Task: estimate the r²SCAN+U result for B2NiO6Sr2 (space group #12) (at T = 600 K).
Answer: κ_lat 2.1 W/(m·K), isotopically pure lattice thermal conductivity 2.2 W/(m·K), lattice contribution to the thermal conductivity with 100 nm grains 1.9 W/(m·K), lattice heat diffusivity 0.67 mm²/s, volumetric specific heat at constant volume 3.20 MJ/(m³ K) and heat-capacity-weighted anharmonic phonon linewidth as a percentage of frequency 4.8

Q: What does r²SCAN give for AlCa2FO9Si2Ti (space group #1) (at T = 600 K)?
A: The κ_lat is 2.5 W/(m·K), the isotopically pure lattice thermal conductivity is 2.5 W/(m·K), the lattice contribution to the thermal conductivity with 100 nm grains is 2.3 W/(m·K), the lattice heat diffusivity is 0.75 mm²/s, the volumetric specific heat at constant volume is 3.29 MJ/(m³ K) and the heat-capacity-weighted anharmonic phonon linewidth as a percentage of frequency is 5.6.

Q: What does r²SCAN give for N2SeZr2 (space group #194) (at T = 600 K)?
A: The κ_lat is 8.7 W/(m·K), the isotopically pure lattice thermal conductivity is 9.1 W/(m·K), the lattice contribution to the thermal conductivity with 100 nm grains is 6.7 W/(m·K), the lattice heat diffusivity is 3.4 mm²/s, the volumetric specific heat at constant volume is 2.54 MJ/(m³ K) and the heat-capacity-weighted anharmonic phonon linewidth as a percentage of frequency is 2.1.

Task: estimate the r²SCAN+rVV10 result for AsIrS4 (space group #12) (at T = 600 K).
Answer: phononic part of the thermal conductivity for heat flow along the crystallographic a axis 4.0 W/(m·K), b-axis lattice thermal conductivity 17 W/(m·K) and lattice thermal conductivity κl in the c direction 15 W/(m·K)

Q: What does r²SCAN+rVV10 give for AgInSnTe4 (space group I-4) (at 600 K)?
A: The phononic part of the thermal conductivity for heat flow along the crystallographic a axis is 0.94 W/(m·K), the b-axis lattice thermal conductivity is 0.94 W/(m·K) and the lattice thermal conductivity κl in the c direction is 0.88 W/(m·K).

Q: What does r²SCAN+rVV10 give for BaIn2P2 (space group P63/mmc) (at 300 K)?
A: The phononic part of the thermal conductivity for heat flow along the crystallographic a axis is 8.6 W/(m·K), the b-axis lattice thermal conductivity is 8.6 W/(m·K) and the lattice thermal conductivity κl in the c direction is 5.2 W/(m·K).

Q: What does r²SCAN+U give for CrF6In (space group #148) (at T = 300 K)?
A: The κ_lat is 6.4 W/(m·K), the isotopically pure lattice thermal conductivity is 6.4 W/(m·K), the lattice contribution to the thermal conductivity with 100 nm grains is 4.5 W/(m·K), the lattice heat diffusivity is 2.5 mm²/s, the volumetric specific heat at constant volume is 2.60 MJ/(m³ K) and the heat-capacity-weighted anharmonic phonon linewidth as a percentage of frequency is 2.7.

Q: What does r²SCAN give for Ba2HfN4Zr (space group #99) (at T = 300 K)?
A: The phononic part of the thermal conductivity for heat flow along the crystallographic a axis is 6.1 W/(m·K), the b-axis lattice thermal conductivity is 6.1 W/(m·K) and the lattice thermal conductivity κl in the c direction is 3.6 W/(m·K).

Task: estimate the r²SCAN result for OsSbTe (space group #14) (at T = 300 K).
Answer: κ_lat 21 W/(m·K), isotopically pure lattice thermal conductivity 22 W/(m·K), lattice contribution to the thermal conductivity with 100 nm grains 10 W/(m·K), lattice heat diffusivity 12 mm²/s, volumetric specific heat at constant volume 1.75 MJ/(m³ K) and heat-capacity-weighted anharmonic phonon linewidth as a percentage of frequency 0.18

Task: estimate the r²SCAN result for AlO8Sr4Ta (space group #65) (at T = 600 K).
Answer: κ_lat 3.2 W/(m·K), isotopically pure lattice thermal conductivity 3.2 W/(m·K), lattice contribution to the thermal conductivity with 100 nm grains 2.7 W/(m·K), lattice heat diffusivity 1.1 mm²/s, volumetric specific heat at constant volume 2.88 MJ/(m³ K) and heat-capacity-weighted anharmonic phonon linewidth as a percentage of frequency 5.3

Q: What does r²SCAN+U give for CoF6Zn (space group #148) (at T = 300 K)?
A: The κ_lat is 5.6 W/(m·K), the isotopically pure lattice thermal conductivity is 5.6 W/(m·K), the lattice contribution to the thermal conductivity with 100 nm grains is 4.2 W/(m·K), the lattice heat diffusivity is 1.9 mm²/s, the volumetric specific heat at constant volume is 2.98 MJ/(m³ K) and the heat-capacity-weighted anharmonic phonon linewidth as a percentage of frequency is 3.0.

Q: What does r²SCAN give for Ba3GeMgN4 (space group #52) (at T = 600 K)?
A: The phononic part of the thermal conductivity for heat flow along the crystallographic a axis is 1.1 W/(m·K), the b-axis lattice thermal conductivity is 1.8 W/(m·K) and the lattice thermal conductivity κl in the c direction is 1.0 W/(m·K).

Q: What does r²SCAN+rVV10 give for Bi2Cl8Hg3S2 (space group #12) (at T = 300 K)?
A: The phononic part of the thermal conductivity for heat flow along the crystallographic a axis is 0.93 W/(m·K), the b-axis lattice thermal conductivity is 0.84 W/(m·K) and the lattice thermal conductivity κl in the c direction is 0.70 W/(m·K).

Q: What does r²SCAN+rVV10 give for platinum(IV) sulfide (space group #186) (at T = 600 K)?
A: The κ_lat is 42 W/(m·K), the isotopically pure lattice thermal conductivity is 43 W/(m·K), the lattice contribution to the thermal conductivity with 100 nm grains is 20 W/(m·K), the lattice heat diffusivity is 20 mm²/s, the volumetric specific heat at constant volume is 2.07 MJ/(m³ K) and the heat-capacity-weighted anharmonic phonon linewidth as a percentage of frequency is 0.63.

Q: What does r²SCAN give for strontium pyroantimonate weberite (at T = 300 K)?
A: The phononic part of the thermal conductivity for heat flow along the crystallographic a axis is 4.2 W/(m·K), the b-axis lattice thermal conductivity is 4.5 W/(m·K) and the lattice thermal conductivity κl in the c direction is 3.8 W/(m·K).

Task: estimate the r²SCAN result for S6Sc3Sn (space group #148) (at T = 600 K).
Answer: phononic part of the thermal conductivity for heat flow along the crystallographic a axis 1.9 W/(m·K), b-axis lattice thermal conductivity 1.9 W/(m·K) and lattice thermal conductivity κl in the c direction 2.0 W/(m·K)